DFT results

We ran optB88-vdW on trigonal YInAlN3 (P3m1) and found that its unit cell volume is 73.18 Å³, its number of atoms in the cell is 6 and its volume per atom is 12.20 Å³.
When cubic vanadium monoboride (Fm-3m) is calculated with DFT-PBEsol, the unit cell volume (8 atoms) is 76.63 Å³.
When trigonal K2Ir5In2Sn8 (P-3m1) is calculated with r2SCAN+rVV10, the unit cell volume is 442.5 Å³, the number of formula units Z is 1 and the volume per atom is 26.03 Å³.
We ran DFT-PBEsol on triclinic BeCu2PbTe4 (P1) and found that its unit cell volume is 434.3 Å³ and its number of formula units Z is 2.